According to an optimally tuned hybrid with spin-orbit coupling, O<sub>3</sub>RhSc (Pnma, orthorhombic) has a theoretical band gap of 2.31 eV.